crystal & symmetry & case & theory & remark & result \\
\hline
CeCuSn & P6$_{3}$mc & - & DFT-r2SCAN & - & largest spin moment within a sphere 1.01 μB; best other order less best altermagnet -41 meV per magnetic atom \\
ordered CaHf$_{0.5}$Zr$_{0.5}$Sb$_{0.5}$P$_{1.5}$ & Pm & -0.5% biaxial strain in the (001) plane & PET-MAD-S 1.6 (machine-learned potential) & - & lowest optical phonon at the zone centre (negative if imaginary) 68.95 cm⁻¹ \\
Ca$_{3}$BiMn$_{4}$O$_{12}$ & Pm & - & DFT-r2SCAN & - & volume 10.7 Å³/atom \\
MgPtTe & F-43m & - & DFT-r2SCAN & - & states at the Fermi level 0.13 per eV per atom \\
Ba$_{3}$Er$_{2}$P$_{4}$S$_{16}$ & Pbcn & - & SCAN & 4f levels left out & calculated band gap 2.78 eV \\
ReP$_{3}$ & Pnma & - & r²SCAN + SOC & The undoped crystal's own electrons and holes change the coefficient by 10 μV/K or more up to 10¹⁸ per cm³ at 300 K, up to 10²⁰ at 600 K and up to 10²⁰ at 900 K, and the second set's often at heavier doping and lower temperature too. Those values, of which some even have their sign reversed, hang on the gap, and on giving electrons and holes the same relaxation time. r2SCAN usually makes a gap too narrow & undoped conductivity over relaxation time (300 K) 0.15 ×10¹⁸ per Ω m s; undoped conductivity over relaxation time (600 K) 1.3 ×10¹⁸ per Ω m s; undoped conductivity over relaxation time (900 K) 3.8 ×10¹⁸ per Ω m s \\
ordered ScI$_{0.5}$Br$_{1.5}$ & C2/m & - & r²SCAN+rVV10 & - & volume 28.6 Å³/atom \\
Np2Te5 & P42/nmc & +1% uniaxial strain along [110] & DFT-r2SCAN & - & density of states within about 0.4 eV of the Fermi level 0.879 states/eV per atom; spin polarisation near the Fermi level 52.29 %; largest spin moment on one atom 3.655 μB; energy relative to the unstrained cell 0.295 meV/atom; uniaxial stress, positive in tension 0.278 GPa \\
CsYMo$_{2}$O$_{8}$ & P2/c & - & DFT-r2SCAN & - & shear modulus 15.6 GPa; Young's modulus 41.2 GPa; Poisson ratio 0.32; density 4.63 g/cm³; hydrostatic bulk modulus 35.8 GPa; universal anisotropy index 1.8 \\
C$_{12}$H$_{24}$Cl$_{4}$CuN$_{6}$O$_{8}$S$_{2}$ & P-1 & - & r²SCAN+rVV10 & - & magnetisation 0.021 T \\
Ca$_{2}$RhPtP$_{2}$ & Pmc2$_{1}$ & - & DFT-r2SCAN & - & shear modulus 43.0 GPa; Young's modulus 113 GPa; Poisson ratio 0.31; density 6.25 g/cm³; hydrostatic bulk modulus 92.6 GPa; universal anisotropy index 0.66 \\
Pb$_{2}$AlTaO$_{6}$ & R-3 & - & DFT-HSE06 & - & elastic Debye temperature 459.1 K \\
Ag$_{3}$IrF$_{7}$ & Cm & - & DFT-r2SCAN & - & electron effective mass 12.00 m_e \\
elpasolite BiKCs₂F₆ & - & - & DFT-r2SCAN & - & field gradient Vzz (Cs) 0.00 ×10²¹ V/m²; field gradient Vzz (K) 0.00 ×10²¹ V/m²; field gradient Vzz (Bi) 0.00 ×10²¹ V/m²; field gradient Vzz (F) 3.35 ×10²¹ V/m²; field gradient's asymmetry (F) 0.00 \\
VRh & P2/m & +2% biaxial strain in the (001) plane, other dimensions held & vdW-DF3-opt2 & - & density of states within about 0.2 eV of the Fermi level 0.798 states/eV per atom; energy relative to the unstrained cell 17.99 meV/atom; mean in-plane stress, positive in tension 10.19 GPa \\
Ag$_{2}$ZnIn$_{2}$S$_{5}$ & Cm & - & DFT-r2SCAN & - & gap slope with pressure 31.7 meV/GPa; calculated gap slope with log volume -1.97 eV; calculated least direct gap slope with log volume -1.96 eV; hydrostatic bulk modulus 62.0 GPa \\